NiAs-type FeSb (P6₃/mmc), 121Sb Mössbauer parameters by r²SCAN → antimony isomer shift referenced to InSb 0.68 mm/s, Sb Mössbauer quadrupole coupling constant e²qQ -4.50 mm/s, principal EFG component V_zz at the Sb site 10.3 ×10²¹ V/m², asymmetry parameter η of the Sb EFG tensor 0.54
UBiSb (P4/nmm), 121Sb Mössbauer parameters by r2SCAN+rVV10 → antimony isomer shift referenced to InSb 0.57 mm/s, Sb Mössbauer quadrupole coupling constant e²qQ -4.71 mm/s, principal EFG component V_zz at the Sb site 10.8 ×10²¹ V/m², asymmetry parameter η of the Sb EFG tensor 0.67
Ca₂AuSb (Amm2), 121Sb Mössbauer parameters by r2SCAN+rVV10 → antimony isomer shift referenced to InSb 1.21 mm/s, Sb Mössbauer quadrupole coupling constant e²qQ 6.34 mm/s, principal EFG component V_zz at the Sb site -14.5 ×10²¹ V/m², asymmetry parameter η of the Sb EFG tensor 0.39
EuAgSb (P6₃/mmc), 121Sb Mössbauer parameters by r2SCAN+rVV10 → antimony isomer shift referenced to InSb 1.74 mm/s, Sb Mössbauer quadrupole coupling constant e²qQ 6.18 mm/s, principal EFG component V_zz at the Sb site -14.1 ×10²¹ V/m², asymmetry parameter η of the Sb EFG tensor 0.00
Rb₂AgAlSb₂ (Ibam), 121Sb Mössbauer parameters by r2SCAN+rVV10 → antimony isomer shift referenced to InSb 0.83 mm/s, Sb Mössbauer quadrupole coupling constant e²qQ 1.62 mm/s, principal EFG component V_zz at the Sb site -3.69 ×10²¹ V/m², asymmetry parameter η of the Sb EFG tensor 0.96
Ca₅Ga₂Sb (I4/mcm), 121Sb Mössbauer parameters by r²SCAN → antimony isomer shift referenced to InSb 1.21 mm/s, Sb Mössbauer quadrupole coupling constant e²qQ 0.44 mm/s
Bi₃SbTe₂ (C2/c), 121Sb Mössbauer parameters by r2SCAN+rVV10 → antimony isomer shift referenced to InSb -1.71 mm/s, Sb Mössbauer quadrupole coupling constant e²qQ -2.20 mm/s, principal EFG component V_zz at the Sb site 5.03 ×10²¹ V/m², asymmetry parameter η of the Sb EFG tensor 0.62
Tl3YSb2Te6 (C2/m), 121Sb Mössbauer spectrum by r2SCAN+rVV10 → antimony isomer shift referenced to InSb -6.71 mm/s, Sb Mössbauer quadrupole coupling constant e²qQ 1.07 mm/s, principal EFG component V_zz at the Sb site -2.45 ×10²¹ V/m², asymmetry parameter η of the Sb EFG tensor 0.15
MgPd₁₄Sb (P4/mmm), 121Sb Mössbauer parameters by r²SCAN → antimony isomer shift referenced to InSb 1.94 mm/s, Sb Mössbauer quadrupole coupling constant e²qQ 1.43 mm/s, principal EFG component V_zz at the Sb site -3.27 ×10²¹ V/m², asymmetry parameter η of the Sb EFG tensor 0.00